{"formula": "glassy Si–N–O (40 at.% Si, 40 at.% N and 20 at.% O)", "case": "Co at the Si position", "xc": "HSE06", "remark": "this method failed its lab check in oxides; a learned potential made the glass", "standard deviation of the (-1/-2) charge transition level above the VBM across sites [eV]": 0.53}
{"formula": "glassy Al–Hf–O (25 at.% Al, 12.5 at.% Hf and 62.5 at.% O)", "case": "Sn at the Al position", "xc": "HSE06", "remark": "this method failed its lab check; a learned potential made the glass", "standard deviation of the (+1/0) charge transition level above the VBM across sites [eV]": 0.37, "standard deviation of the (0/-1) charge transition level above the VBM across sites [eV]": 0.48, "standard deviation of the (+1/-1) charge transition level above the VBM across sites [eV]": 0.21}